Within r2SCAN+rVV10, Sb2Te2S (R-3m) is found to have a unit cell volume (hexagonal axes, Z = 3) of 451.5 Å³ and a volume per atom of 30.10 Å³.